Simulation summary

With linear response in PBEsol, with spin-orbit coupling, we obtain for LaRhSn [P-62m] an electron-phonon coupling λ, with spin-orbit coupling of 0.71.